Computed values

According to r2SCAN, the yttrium cobalt telluride Y7Co2Te2 (space group Imm2, #44) has a cell volume of 590.9 Å³, a number of formula units Z of 2 and a volume per atom of 26.86 Å³.
According to r2SCAN, Lu2SSe2 (space group Immm) has a cell volume (Z = 2) of 260.2 Å³.
At the r²SCAN+rVV10 level, SO2ClF (space group Pca21, #29) shows a cell volume of 700.8 Å³ and a number of atoms in the cell of 40.
At the r²SCAN+U level, CrAsO4 (space group Pnma) shows a cell volume (Z = 4) of 269.8 Å³ and a volume per atom of 11.24 Å³.
At the HSE06 level, LiAg3Cd2Ge2S4Se4 (space group C2) shows a cell volume (32 atoms) of 781.4 Å³.
At the r2SCAN level, Cu2CdTiSe2Te2 (space group Fmm2) shows a cell volume (32 atoms) of 832.2 Å³ and a volume per atom of 26.01 Å³.
At the SevenNet-l3i5 (machine-learned potential) level, WC-type MoP shows a cell volume of 29.20 Å³, a number of atoms in the cell of 2 and a volume per atom of 14.60 Å³.
According to WC, intermetallic Pt4Ag (space group C2/m, #12) has a cell volume of 154.2 Å³ and a number of atoms in the cell of 10.